{"formula": "monoclinic AlGa3N4(010) [wurtzite (11-20)]/hexagonal zinc oxide (11-20) junction", "xc": "r2SCAN+rVV10", "work of separation [J/m2]": 3.58, "shortest nearest-neighbour distance across the interface [Å]": 1.83, "interfacial dipole energy [eV]": 0.132}
{"formula": "chromium tungsten fluoride (Cr4WF12)", "sg": "I4/mmm", "xc": "r2SCAN+U", "μ_0M_s [T]": 0.82}